DFT results

formula	space group	system	functional	remark	result
monoclinic Cu₂AgK₃Cl₈	C2/m	-	r2SCAN+U+rVV10	-	volume 26.3 Å³ per atom
trigonal Mo₃InLiO₈	P3m1	Mo antisite on the In site (Mo_In)	r2SCAN with HSE06 band edges	further charges may be stable	zero phonon line (electron capture at charge +1) 1.57 eV; relaxation energy (electron capture at charge +1) 0.30 eV; mean phonon energy (electron capture at charge +1) 68 meV; lower bound on the Huang Rhys factor (electron capture at charge +1) 4.4; classical barrier to nonradiative capture (electron capture at charge +1) 1.35 eV; emission peak if radiative (electron capture at charge +1) 1.27 eV
monoclinic MoHoO₄Cl	C2/m	absolute temperature 300 K	r2SCAN meta-GGA	-	lattice thermal conductivity (a) 1.8 W/(m K); lattice thermal conductivity (b) 1.8 W/(m K); lattice thermal conductivity (c) 2.1 W/(m K)
Ca3Cu2Si4O14	C2/c	-	r2SCAN meta-GGA	-	energy above hull 49 meV/atom; cohesive energy 5.77 eV/atom; density 3.59 g/cm³
orthorhombic CdRb₂O₂	Pbcn	-	r2SCAN meta-GGA	-	strongest infrared line 307 cm-1; strongest infrared line's intensity 570 km/mol; total infrared intensity 1826 km/mol; highest polar longitudinal frequency 462 cm-1
tetragonal ZnAgAu₂Ti₂Mg₂	P4̄m2	-	PET-MAD-S 1.6 (machine-learned potential)	-	lowest optical phonon at the zone centre (negative if imaginary) 20.25 cm⁻¹
monoclinic WLuCa₂O₆	C2/m	-	r2SCAN+U	-	sizes of spin moments (with spin-orbit coupling, W) 0.42 μB
hexagonal Hf₄GeC₂S	P6̄m2	-	DFT (PBEsol)	-	resistivity at 300 K 32.2 μΩ cm
hexagonal Ga₁₁Zn	P6/mmm	-	r2SCAN meta-GGA	-	interband ε2 (3 eV) 3.7; interband ε2 (5 eV) 0.80
CoAl (110) on a TaN-terminated TaN (112̄1) (ε-TaN type) substrate	-	-	r2SCAN+rVV10	-	work of separation 3.25 J/m²; work of adhesion (at most twice the metal's surface energy) 3.25 J/m²; contact angle 77 degrees; spacing 2.02 Å
hexagonal AlGa₂FeO₆	P6̄m2	-	r2SCAN+U	-	density 5.28 g/cm³; energy above competing phases 95 meV/atom
triclinic C₁₄H₁₄B₂N₂O₁₂Pt	P1̄	-	DSH	-	computed band gap 5.40 eV